Calculations on the francium manganese fluoride Fr₂MnF₄ (I4/mmm) with r2SCAN + SOC yield an anisotropy constant K of 0.063 MJ/m³ and a magnetocrystalline anisotropy energy of 0.057 meV per magnetic atom.

Calculations on ZrNi5 (P6/mmm) with r2SCAN + SOC yield an anisotropy constant K of 0.15 MJ/m³, a magnetocrystalline anisotropy energy of 0.014 meV per magnetic atom, a μ₀H_K of 1.5 T, a magnetic hardness parameter √(K/(μ₀M_s²)) of 1.71, an upper limit of the energy product of 12 kJ/m³ and a spin magnetisation of 0.25 T.

With r2SCAN + SOC, we obtain for Na5NiO2S (P4/mmm) an anisotropy constant K of 0.19 MJ/m³ and a magnetocrystalline anisotropy energy of 0.20 meV per magnetic atom.

Calculations on Cr2NiPd6 (Fmmm) with r2SCAN + SOC yield an anisotropy constant K of 1.47 MJ/m³ and a magnetocrystalline anisotropy energy of 0.39 meV per magnetic atom.